First-principles data

formula, space group, functional, result
LaAlGe, I4₁md, DFT (PBEsol), conventional cell volume (12 atoms) 275.5 Å³
La₂AuAl₇, P4̄m2, DFT (PBEsol), unit cell volume (10 atoms) 204.6 Å³
wurtzite MgTe, -, DFT-LDA, unit cell volume (4 atoms) 131.7 Å³
NaCu₃O₄, Pm3̄n, r2SCAN meta-GGA, unit-cell volume 157.8 Å³; number of formula units Z 2
InGaSSe, R3m, PBE+D3(BJ), unit cell volume (hexagonal axes) 300.8 Å³; number of atoms in the cell 12
KRb₂TlCl₆, R3̄, SG4, "unit cell volume (hexagonal axes, 30 atoms) 997.8 Å³; volume per atom 33.26 Å³"
LiCu3TiS4, P-43m, HSE06+D3, unit cell volume (9 atoms) 157.0 Å³
K₂Sr(O₂)₂, P4̄m2, r2SCAN meta-GGA, volume of the unit cell (Z = 1) 112.3 Å³